Computed values

## Sc2TaN3 (Pnma)
r2SCAN results
volume of the conventional unit cell (24 atoms): 261.6 Å³

## triclinic Sc3Y3SiSe3S2 (P1, no. 1)
PET-MAD-S 1.6 (machine-learned potential) results
volume of the conventional unit cell (12 atoms): 257.6 Å³

## cubic RuCoMnNb (F-43m, no. 216)
r2SCAN results
cell volume (16 atoms): 226.2 Å³

## rhombohedral GaZnSbS (R3m, no. 160)
PBEsol results
volume of the conventional unit cell (hexagonal axes, Z = 3): 289.1 Å³

## Cd2SeTe (P3m1)
LDA results
conventional cell volume: 122.0 Å³
number of atoms in the cell: 4
volume per atom: 30.50 Å³

## rhombohedral FeTa3Zr2 (R-3m, no. 166)
BEEF-vdW results
conventional cell volume (hexagonal axes): 339.2 Å³
number of atoms in the cell: 18

## rhombohedral CdSn4STe4 (R3m, no. 160)
SevenNet-0 (machine-learned potential) results
volume of the conventional unit cell (hexagonal axes, 30 atoms): 903.0 Å³

## SiC (Cmmm)
LDA results
volume of the conventional unit cell: 113.8 Å³
number of formula units Z: 4

## trigonal CuScO2 (copper scandium oxide) (P3m1, no. 156)
r²SCAN+U results
unit-cell volume (Z = 1): 46.72 Å³

## Li4PrZnSb3 (R3m)
r²SCAN+rVV10 results
unit-cell volume (hexagonal axes, Z = 3): 594.0 Å³

## orthorhombic Al4RuFe (Cmmm, no. 65)
PBEsol results
remark: doubtful: it relaxed to a cell whose proportions differ from the given one's by over 8%
cell volume (Z = 2): 157.7 Å³
volume per atom: 13.14 Å³

## α-SnWO4
PBEsol results
unit cell volume (Z = 4): 326.4 Å³

## B1 indium phosphide
SevenNet-0 (machine-learned potential) results
cell volume V: 169.3 Å³
number of formula units Z: 4

## trigonal PbSnAl2Ti12 (P3m1, no. 156)
HSE06 results
unit cell volume: 275.2 Å³
number of atoms in the cell: 16

## trigonal V5Ge (P-3c1, no. 165)
r2SCAN results
conventional cell volume: 318.7 Å³
number of formula units Z: 4

## ZrHfSnTe6 (P3m1)
r²SCAN+rVV10 results
volume of the conventional unit cell: 285.9 Å³
number of atoms in the cell: 9
volume per atom: 31.77 Å³

## cubic PbNiRhCd (F-43m, no. 216)
LDA results
unit cell volume: 253.1 Å³
number of formula units Z: 4

## Li2AgGe (R-3m)
r2SCAN results
cell volume V (hexagonal axes): 729.8 Å³
number of formula units Z: 12

## B2 RuHf
PBE results
conventional cell volume (2 atoms): 34.26 Å³

## CaCu5-type YCu5 (P6/mmm)
r2SCAN results
unit cell volume: 87.27 Å³
number of atoms in the cell: 6
volume per atom: 14.55 Å³

## tetragonal Pd4Fe (I4/m, no. 87)
MACE-MPA-0 (machine-learned potential) results
unit cell volume: 148.8 Å³
number of formula units Z: 2

## monoclinic BiLaCs2S4 (P2/m, no. 10)
r²SCAN+D4 results
unit cell volume: 251.7 Å³
number of formula units Z: 1

## Sm2MgN4S (P4/nmm)
r²SCAN+rVV10 results
cell volume: 273.1 Å³
number of formula units Z: 2

## WO3 (P6/m)
r²SCAN+U results
volume of the conventional unit cell: 343.2 Å³
number of formula units Z: 6

## WC-type ZrSe
PET-OMAD-S (machine-learned potential) results
cell volume: 38.87 Å³
number of formula units Z: 1

## Rb3SeO4F (P-43m)
r2SCAN results
conventional cell volume (9 atoms): 191.4 Å³

## monoclinic Ti6BN3 (P21/m, no. 11)
r2SCAN results
unit cell volume: 227.8 Å³
number of formula units Z: 2

## A15 AuNb3
rev-vdW-DF2 results
cell volume (8 atoms): 142.5 Å³

## cubic AgCs (Fm-3m, no. 225)
r2SCAN results
cell volume V: 439.1 Å³
number of atoms in the cell: 8
volume per atom: 54.89 Å³

## monoclinic TiBa2F6 (P21, no. 4)
r²SCAN+U results
conventional cell volume: 314.1 Å³
number of atoms in the cell: 18

## α-quartz GeO2 (P3221)
rigid-ion Morse (force field) results
volume of the conventional unit cell (Z = 3): 149.6 Å³

## cubic GaCuIrTi (F-43m, no. 216)
MS0 results
unit cell volume: 220.6 Å³
number of atoms in the cell: 16